Simulation summary

- monoclinic C$_{12}$H$_{10}$N$_2$O in Pc: r2SCAN+rVV10 conventional cell volume (Z = 2) 459.5 Å³
- Rb2PbF6 in P-3m1: DFT (r2SCAN) unit cell volume 157.2 Å³, number of formula units Z 1
- trigonal CaSc$_2$Te$_3$ in P-3m1: DFT-PBEsol volume of the conventional unit cell (6 atoms) 158.2 Å³
- monoclinic Ca$_2$LaCu$_4$Ga$_2$ in C2/m: DFT (r2SCAN) unit cell volume 361.1 Å³, number of formula units Z 2
- rhombohedral Li$_4$Sn in R-3m: DFT (r2SCAN) unit-cell volume (hexagonal axes) 269.7 Å³, number of formula units Z 3, volume per atom 17.98 Å³
- orthorhombic Nb$_4$Pt$_3$Rh in Pmmm: r2SCAN+rVV10 conventional cell volume (8 atoms) 126.9 Å³
- tetragonal Pd$_6$CuNiZn$_4$ in I4/mmm: DFT-PBEsol unit cell volume 320.5 Å³, number of atoms in the cell 24
- B2 ScAu: PET-OMAD-S (machine-learned potential) cell volume (Z = 1) 37.72 Å³, volume per atom 18.86 Å³
- tetragonal Hf$_6$Al$_3$Ge$_4$Si$_3$Te$_2$ in I-4m2: r2SCAN+rVV10 conventional cell volume (36 atoms) 664.6 Å³
- trigonal Li$_5$Ga$_4$ in P-3m1: DFT (r2SCAN) unit cell volume 133.0 Å³, number of formula units Z 1, volume per atom 14.78 Å³
- tetragonal Ti$_2$Ru$_4$Ni$_2$Al$_3$Si in I4mm: DFT-PBEsol volume of the conventional unit cell (24 atoms) 311.5 Å³, volume per atom 12.98 Å³
- TiTaMo2 in Fm-3m: PET-MAD-S 1.6 (machine-learned potential) cell volume (16 atoms) 263.1 Å³